Q: What does DFT-r2SCAN give for Ba2MgGe2O7 in P-421m?
A: The average linear thermal expansion coefficient at 300 K is 8.5 ×10⁻⁶ K⁻¹, the mean coefficient of linear thermal expansion from 300 to 1000 K is 9.6 ×10⁻⁶ K⁻¹, the coefficient of thermal expansion at 300 K in the full quasiharmonic approximation is 8.7 ×10⁻⁶ K⁻¹, the mean Gruneisen coefficient γ(300 K) is 1.03, the thermal pressure coefficient γV at 300 K is 2.0 MPa/K and the relative volume increase due to zero-point motion is 0.65 % of volume.

Q: What does DFT-r2SCAN give for Zn₈Se₇S in F4̄3m, No. 216?
A: The average linear thermal expansion coefficient at 300 K is 8.0 ×10⁻⁶ K⁻¹, the mean coefficient of linear thermal expansion from 300 to 1000 K is 8.5 ×10⁻⁶ K⁻¹, the coefficient of thermal expansion at 300 K in the full quasiharmonic approximation is 8.3 ×10⁻⁶ K⁻¹, the mean Gruneisen coefficient γ(300 K) is 0.90, the thermal pressure coefficient γV at 300 K is 1.6 MPa/K and the relative volume increase due to zero-point motion is 0.42 % of volume.

Task: estimate the DFT-r2SCAN result for LaYO2(O2) in Cm.
Answer: average linear thermal expansion coefficient at 300 K 9.4 ×10⁻⁶ K⁻¹, mean coefficient of linear thermal expansion from 300 to 1000 K 10.5 ×10⁻⁶ K⁻¹, coefficient of thermal expansion at 300 K in the full quasiharmonic approximation 9.8 ×10⁻⁶ K⁻¹, mean Gruneisen coefficient γ(300 K) 1.62, thermal pressure coefficient γV at 300 K 3.9 MPa/K and relative volume increase due to zero-point motion 0.67 % of volume

Task: estimate the DFT-r2SCAN result for Bi2MgO6 in P42/mnm.
Answer: average linear thermal expansion coefficient at 300 K 5.8 ×10⁻⁶ K⁻¹, mean coefficient of linear thermal expansion from 300 to 1000 K 7.5 ×10⁻⁶ K⁻¹, coefficient of thermal expansion at 300 K in the full quasiharmonic approximation 5.9 ×10⁻⁶ K⁻¹, mean Gruneisen coefficient γ(300 K) 0.92, thermal pressure coefficient γV at 300 K 2.3 MPa/K and relative volume increase due to zero-point motion 0.77 % of volume

Task: estimate the r2SCAN+U result for TiMnO₃-I.
Answer: average linear thermal expansion coefficient at 300 K 8.5 ×10⁻⁶ K⁻¹, mean coefficient of linear thermal expansion from 300 to 1000 K 9.9 ×10⁻⁶ K⁻¹, coefficient of thermal expansion at 300 K in the full quasiharmonic approximation 8.8 ×10⁻⁶ K⁻¹, mean Gruneisen coefficient γ(300 K) 1.47, thermal pressure coefficient γV at 300 K 4.3 MPa/K and relative volume increase due to zero-point motion 0.73 % of volume

Task: estimate the DFT-r2SCAN result for hexagonal delafossite ScCuO₂.
Answer: average linear thermal expansion coefficient at 300 K 3.9 ×10⁻⁶ K⁻¹, mean coefficient of linear thermal expansion from 300 to 1000 K 5.3 ×10⁻⁶ K⁻¹, coefficient of thermal expansion at 300 K in the full quasiharmonic approximation 4.0 ×10⁻⁶ K⁻¹, mean Gruneisen coefficient γ(300 K) 0.64, thermal pressure coefficient γV at 300 K 1.6 MPa/K and relative volume increase due to zero-point motion 0.67 % of volume

Q: What does DFT-r2SCAN give for CdZn7Se8 in F-43m?
A: The average linear thermal expansion coefficient at 300 K is 7.8 ×10⁻⁶ K⁻¹, the mean coefficient of linear thermal expansion from 300 to 1000 K is 8.3 ×10⁻⁶ K⁻¹, the coefficient of thermal expansion at 300 K in the full quasiharmonic approximation is 8.1 ×10⁻⁶ K⁻¹, the mean Gruneisen coefficient γ(300 K) is 0.87, the thermal pressure coefficient γV at 300 K is 1.5 MPa/K and the relative volume increase due to zero-point motion is 0.39 % of volume.

Task: estimate the DFT-r2SCAN result for Ba₂P₂TeO₉ in P1̄, No. 2.
Answer: average linear thermal expansion coefficient at 300 K 12.0 ×10⁻⁶ K⁻¹, mean coefficient of linear thermal expansion from 300 to 1000 K 13.1 ×10⁻⁶ K⁻¹, coefficient of thermal expansion at 300 K in the full quasiharmonic approximation 12.8 ×10⁻⁶ K⁻¹, mean Gruneisen coefficient γ(300 K) 0.99, thermal pressure coefficient γV at 300 K 1.9 MPa/K and relative volume increase due to zero-point motion 0.72 % of volume